We ran r2SCAN on NbZnAl (Amm2) and found that its cell volume V (24 atoms) is 364.1 Å³.

We ran PET-OMat-S (machine-learned potential) on RbKPtI₆ (F-43m) and found that its cell volume V is 1507 Å³ and its number of formula units Z is 4.

When RhCdAuZn₃ (I4/mmm) is calculated with HISS, the cell volume V is 371.6 Å³ and the number of atoms in the cell is 24.

We ran r2SCAN on LaIn₂BiSe₄ (P2/m) and found that its cell volume V (Z = 1) is 244.7 Å³.

When CuV(PO₄)₂ (P2₁/m) is calculated with r2SCAN+U+rVV10, the cell volume V is 262.6 Å³ and the number of formula units Z is 2.

We ran r2SCAN on 1T-tantalum carbosulfide and found that its cell volume V is 83.10 Å³ and its number of formula units Z is 1.

When bismuth nickelate (R3c) is calculated with r2SCAN+U, the cell volume V (hexagonal axes) is 347.7 Å³ and the number of atoms in the cell is 30.

When Sr2Rh (Pnma) is calculated with r2SCAN, the cell volume V (Z = 4) is 360.7 Å³.

We ran MACE-MPA-0 (machine-learned potential) on Li₄TaBiV₂O₁₂ (R3) and found that its cell volume V (hexagonal axes, 60 atoms) is 635.6 Å³.

We ran r2SCAN on Ag₂P₂O₇ (C2/m) and found that its cell volume V (22 atoms) is 278.5 Å³ and its volume per atom is 12.66 Å³.

We ran PBEsol on HfGeSi (F222) and found that its cell volume V is 394.9 Å³ and its number of formula units Z is 8.

When TiCuAl (Immm) is calculated with PBEsol, the cell volume V is 171.7 Å³, the number of atoms in the cell is 12 and the volume per atom is 14.31 Å³.

When Rh4Ni2In2BC (I4/mmm) is calculated with PBEsol, the cell volume V (Z = 2) is 256.8 Å³.

When VO(PO4) (P-1) is calculated with r2SCAN+rVV10, the cell volume V (Z = 2) is 157.4 Å³ and the volume per atom is 11.24 Å³.

We ran r2SCAN+U on AuHfTiO₅ (P-1) and found that its cell volume V (16 atoms) is 197.0 Å³.

We ran PBEsol on NiCu₂ (C2/m) and found that its cell volume V is 131.3 Å³ and its number of formula units Z is 4.

When Hf₂ZrCN (R3m) is calculated with PET-MAD-S 1.6 (machine-learned potential), the cell volume V (hexagonal axes, Z = 3) is 220.9 Å³ and the volume per atom is 14.73 Å³.

We ran r2SCAN on FeTi (R-3m) and found that its cell volume V (hexagonal axes) is 76.17 Å³ and its number of atoms in the cell is 6.

We ran r2SCAN+rVV10 on Cs₂CaPuBr₆ (Fm-3m) and found that its cell volume V is 1531 Å³ and its number of atoms in the cell is 40.

We ran PBE on Au₃Ga₃Sb₂ (Pmm2) and found that its cell volume V (8 atoms) is 188.5 Å³.

When AlB2-type VB2 (P6/mmm) is calculated with LDA, the cell volume V (Z = 1) is 22.44 Å³ and the volume per atom is 7.480 Å³.

We ran PBEsol on alpha-tungsten and found that its cell volume V (2 atoms) is 31.41 Å³.

We ran r2SCANh on Mn₁₁IrSe₁₂ (C2/m) and found that its cell volume V (Z = 2) is 951.8 Å³ and its volume per atom is 19.83 Å³.

When RuCuGe₂₄Si₃₂P₆ (P1) is calculated with r2SCANh, the cell volume V (Z = 1) is 1316 Å³.

We ran r2SCAN on In₂Al₂AsSb₃ (Pmm2) and found that its cell volume V is 243.3 Å³ and its number of formula units Z is 1.

We ran r2SCAN on Y₂Ge₅ (Pmmn) and found that its cell volume V (14 atoms) is 294.3 Å³ and its volume per atom is 21.02 Å³.

When CeCuOSe (P4/nmm) is calculated with PBE, the cell volume V is 140.6 Å³, the number of formula units Z is 2 and the volume per atom is 17.57 Å³.

When Sc₃Co₂Sn (P4/mmm) is calculated with r2SCAN (remark: doubtful: it relaxed to a cell whose proportions differ from the given one's by over 8%), the cell volume V is 108.1 Å³ and the number of formula units Z is 1.

When Sc₃BiTe₂ (Immm) is calculated with r2SCAN, the cell volume V (Z = 2) is 313.6 Å³.

We ran r2SCAN on TaNbS₈ (P422) and found that its cell volume V is 188.5 Å³, its number of atoms in the cell is 10 and its volume per atom is 18.85 Å³.

We ran CHGNet 0.3.0 (machine-learned potential) on half-Heusler TaFeSb (F-43m) and found that its cell volume V is 215.2 Å³, its number of formula units Z is 4 and its volume per atom is 17.93 Å³.

When palladium thiophosphate (P-3m1) is calculated with AM05, the cell volume V is 331.9 Å³ and the number of atoms in the cell is 13.